DFT results

[r²SCAN] GdInO3 [P3m1], 1 + 1 superlattice: calculated band gap = 2.1 eV